Calculated properties

## SiN (Pnnm)
MACE-MPA-0 (machine-learned potential) results
cell volume per atom: 12 A^3/atom

## SrC2O2N2 (R3c), F on O's site, site 18b at 0.17 0.42 0.54
DD-RSH-CAM results
remark: further charges may be stable
(−/+) CTL above the VBM: 4.33 eV
(−/+) CTL below the CBM: 2.95 eV

## tetragonal PtPd2MgB (#123)
DFT-r2SCAN results
reflectivity for light of wavelength 450 nm: 54 %
reflectivity for light of wavelength 550 nm: 65 %
reflectivity for light of wavelength 633 nm: 62 %
reflectivity for light of wavelength 650 nm: 61 %

## NaGaCl2F2 (Cmcm)
DFT-r2SCAN results
ΔE_hull: 41 meV atom⁻¹
cohesive energy: 3.65 eV per atom
ρ: 2.83 g/cm3

## tetragonal Fe2MnNb3 (#123)
optB88-vdW results
spin polarisation near the Fermi level: 46.18 %

## a-SbTeSeS (atomic ratio Sb:Te:Se:S = 24:26:22:28)
r²SCAN+rVV10 results
remark: a learned potential made the glass
mean Born charge of S: -2.26 e
mean Born charge of Sb: 3.40 e
mean Born charge of Se: -1.74 e
mean Born charge of Te: 0.81 e

## orthorhombic ZnBaAs2 (#63)
r²SCAN+rVV10 results
occupation n_5p per Ba atom: 6.0
Ba 5p-band center vs. EF (occupied states): -13.79 eV
occupation n_3d per Zn atom: 10
Zn 3d-band center vs. EF (occupied states): -7.67 eV
occupation n_4s per As atom: 1.8
As 4s-band center vs. EF (occupied states): -10.83 eV

## tetragonal InPd2BaGe (#129)
DFT-r2SCAN results
shear modulus: 19.1 GPa
elastic modulus (E): 53.0 GPa
negative ratio of transverse to axial strain: 0.38
ρ: 7.90 g/cm3
modulus of hydrostatic compression: 76.5 GPa
universal elastic anisotropy (AU): 1.6

## triclinic HfZrO4 (101) [baddeleyite (-101)]/AuBr (001)
r²SCAN+rVV10 results
ideal work of separation: 0.32 J/m2
minimum interfacial distance: 2.96 Å
interface dipole: 0.44 eV

## orthorhombic Ru2BaGe2 (#70)
r²SCAN with spin–orbit coupling results
remark: The undoped crystal's own electrons and holes change the coefficient by 10 μV/K or more up to 10²¹ per cm³ at 300 K, up to 10²¹ at 600 K and up to 10²¹ at 900 K, and the second set's often at heavier doping and lower temperature too. Those values hang on the overlap, and on giving electrons and holes the same relaxation time. HSE06 gives these bands no gap
intrinsic electrical conductivity divided by the relaxation time at room temperature: 57 ×10¹⁸ per Ω m s
intrinsic electrical conductivity divided by the relaxation time at 600 K: 62 ×10¹⁸ per Ω m s
intrinsic electrical conductivity divided by the relaxation time at 900 K: 70 ×10¹⁸ per Ω m s

## monoclinic Ga3V4Zr2N3 (#15)
DFT-r2SCAN results
electric field gradient Vzz at Zr: -0.68 ×10²¹ V/m²
quadrupole asymmetry parameter for zirconium: 0.30
unsigned quadrupole coupling constant (QCC) of Zr: 2.90 MHz
frequency of the uppermost Zr NQR line: 0.854 MHz

## YSc3O6 (Ia-3), Mg on Y's site
r²SCAN with HSE06 band edges results
(−/0) CTL above the VBM: 0.92 eV
(−/0) CTL below the CBM: 4.49 eV